| formula | space group | theory | unit cell volume [Å³] | number of formula units Z |
|---|---|---|---|---|
| Cd(OH)Cl·2H2O | Cm | r2SCAN+rVV10 | 212.6 | 2 |